[SevenNet-0 (machine-learned potential)] Ti2Co2Ni2GaAl (space group P-4m2): unit cell volume = 100.5 Å³, number of formula units Z = 1
[DFT-r2SCAN] TaFe4Ir (space group F-43m): cell volume = 309.6 Å³, number of atoms in the cell = 24
[MACE-MPA-0 (machine-learned potential)] Ni3Si (space group Pm-3m): volume of the conventional unit cell = 43.08 Å³, number of formula units Z = 1
[PBE+D3(BJ)] WSSe (space group P-3m1): cell volume V (Z = 4) = 222.8 Å³
[DFT-r2SCAN] TaV2In (space group R-3m): unit cell volume (hexagonal axes) = 409.4 Å³, number of formula units Z = 6
[DFT (LDA)] CB4Cl6O (space group R3m): conventional cell volume (hexagonal axes) = 693.1 Å³, number of atoms in the cell = 36, volume per atom = 19.25 Å³
[DFT-PBE] hcp Sc (space group P63/mmc): volume of the conventional unit cell = 49.30 Å³, number of atoms in the cell = 2, volume per atom = 24.65 Å³
[HSEsol] SbAsP6 (space group R3): cell volume V (hexagonal axes, Z = 3) = 497.2 Å³, volume per atom = 20.72 Å³